Computed values

Formula  Space group  System  Functional  Result
orthorhombic Sr3LaSe4  No. 65  -  MS-B86bl  average DOS within approximately ±0.2 eV of the Fermi level 0.295 states/eV per atom
hexagonal GaP  No. 187  -  optB88-vdW  average DOS within approximately ±0.2 eV of the Fermi level 0.431 states/eV per atom; Fermi-surface average of vF 9.782 10⁵ m/s; energy relative to zinc blende 549.2 meV/atom
orthorhombic Mg2PtPd  No. 65  -  LDA  average DOS within approximately ±0.2 eV of the Fermi level 0.231 states/eV per atom; Fermi-surface average of vF 9.848 10⁵ m/s
V2Co  Fmmm  -  PBEsol+SOC  average DOS within approximately ±0.2 eV of the Fermi level 1.375 states/eV per atom
TiGaB  P-6m2  +0.5% biaxial strain in the (0001) plane  HSE06  average DOS within approximately ±0.2 eV of the Fermi level 0.107 states/eV per atom; strain energy per atom 0.929 meV/atom; half-trace of the in-plane stress tensor (compression negative) 2.350 GPa
hexagonal MoAu7  No. 187  -  PBEsol+SOC  average DOS within approximately ±0.2 eV of the Fermi level 0.674 states/eV per atom
monoclinic Pt2Pd2Co5  No. 12  -  r²SCAN  average DOS within approximately ±0.2 eV of the Fermi level 0.761 states/eV per atom; spin polarization near the Fermi level -69.96 %; maximum site-projected spin moment 2.174 μB
cubic YSe  No. 221  -  MS0  average DOS within approximately ±0.2 eV of the Fermi level 0.937 states/eV per atom; Fermi-surface average of vF 3.943 10⁵ m/s
monoclinic Ni3Au2CuSn2  No. 6  +1.2% uniaxial strain parallel to [100]  HSE06  average DOS within approximately ±0.2 eV of the Fermi level 0.345 states/eV per atom
tetragonal Mo4Cr (110) surface  No. 87  thickness t = 4.9 Å  HSE06  average DOS within approximately ±0.2 eV of the Fermi level 0.693 states/eV per atom
rhombohedral IrPt3Sb8 (0001) surface  No. 148  thickness t = 3.7 Å  MS-B86bl  average DOS within approximately ±0.2 eV of the Fermi level 0.504 states/eV per atom
orthorhombic ordered LaGe0.25Si0.75  No. 25  under biaxial strain of -0.75% in the (001) plane  r2SCAN+SOC  average DOS within approximately ±0.2 eV of the Fermi level 0.848 states/eV per atom
tetragonal LaFeGe3  No. 107  -  r2SCAN+SOC  average DOS within approximately ±0.2 eV of the Fermi level 0.487 states/eV per atom
Mo2SnC  R3m  -  GGA-PBEsol  average DOS within approximately ±0.2 eV of the Fermi level 0.679 states/eV per atom; Fermi-surface average of vF 4.110 10⁵ m/s
cubic Pd3In  No. 221  (110) biaxial strain, ε∥ = +3.6%, ε⊥ = 0  r²SCAN  average DOS within approximately ±0.2 eV of the Fermi level 0.794 states/eV per atom; Fermi-surface average of vF 3.523 10⁵ m/s; strain energy per atom 40.33 meV/atom; half-trace of the in-plane stress tensor (compression negative) 10.22 GPa
orthorhombic In2GaNAs2  No. 44  -  HSE06  average DOS within approximately ±0.2 eV of the Fermi level 0.040 states/eV per atom